Simulation summary

compound; space group; theory; result
cubic CdPd7; Fm-3m, #225; GFN1-xTB (tight binding); "unit-cell volume 509.4 Å³; number of formula units Z 4; volume per atom 15.92 Å³"
monoclinic Nb2TiZnO8; C2/c, #15; HSE06 hybrid DFT; volume of the conventional unit cell (Z = 4) 528.0 Å³
monoclinic PuAcRb2Te4; P2/m, #10; r2SCAN+rVV10; unit-cell volume (Z = 1) 326.7 Å³
rhombohedral Ag3K3As2; R-3m, #166; r2SCAN+rVV10; conventional cell volume (hexagonal axes, Z = 3) 644.9 Å³
monoclinic MoWS2Te2; Cm, #8; vdW-DF-C09; "unit cell volume 251.2 Å³; number of formula units Z 2"
HfPd6Ag; Amm2; PET-OMat-S (machine-learned potential); "unit cell volume 770.6 Å³; number of formula units Z 6"
rhombohedral MnTl3NaCl6; R-3c, #167; r2SCAN+U+rVV10; "cell volume V (hexagonal axes, 66 atoms) 1767 Å³; volume per atom 26.77 Å³"
B2 AlPd; Pm-3m, #221; DFT (PBE); "conventional cell volume 29.15 Å³; number of formula units Z 1"